First-principles data

Crystal; Symmetry; Case; Method; Result
NiLaSr2; #99; -; PBEsol+DMFT; electronic specific-heat coefficient γ 12.740 mJ/(mol K²)
Am2NpN4; #55; -; r²SCAN; "hull distance 0.0 meV atom⁻¹; E_coh per atom 5.33 eV per atom; density of states at the Fermi energy 0.26 per eV per atom; band-structure Sommerfeld coefficient γ_band 4.34 mJ/(mol K²); theoretical density 12.52 g cm⁻³; formation energy with SOC -1.389 eV per atom"
manganochromite (manganese(II) chromite) (MnCr2O4); -; -; r2SCAN+U; "phonon contribution to the entropy (T = 50 K) 3.5 J/(mol K); phonon contribution to the entropy (T = 100 K) 18.2 J/(mol K); phonon contribution to the entropy (T = 200 K) 63.0 J/(mol K); phonon contribution to the entropy (T = 298 K) 107.1 J/(mol K); phonon contribution to the entropy (T = 600 K) 210.0 J/(mol K); phonon contribution to the entropy (T = 1000 K) 294.7 J/(mol K)"
RuCo2Ni2; R-3m; +1.6% biaxial strain in the (0001) plane; PBEsol+DMFT; electronic specific-heat coefficient γ 64.90 mJ/(mol K²)
VP4; C2/c; -2.4% biaxial strain in the (100) plane; PBEsol+DMFT; electronic specific-heat coefficient γ 7.425 mJ/(mol K²)
Sc5Rh6Au; Immm; -; r²SCAN; "hull distance 0.0 meV atom⁻¹; E_coh per atom 5.63 eV per atom; density of states at the Fermi energy 0.33 per eV per atom; band-structure Sommerfeld coefficient γ_band 9.2 mJ/(mol K²); theoretical density 8.87 g cm⁻³; formation energy with SOC -0.949 eV per atom"
AlAuAgMg; #216; -; r²SCAN; "hull distance 49 meV atom⁻¹; E_coh per atom 3.25 eV per atom; density of states at the Fermi energy 0.22 per eV per atom; band-structure Sommerfeld coefficient γ_band 2.08 mJ/(mol K²); theoretical density 8.88 g cm⁻³; formation energy with SOC -0.364 eV per atom"
MnLaSe3; #62; -; r²SCAN; "hull distance 42 meV atom⁻¹; E_coh per atom 4.49 eV per atom; density of states at the Fermi energy 0.31 per eV per atom; band-structure Sommerfeld coefficient γ_band 3.70 mJ/(mol K²); theoretical density 6.16 g cm⁻³"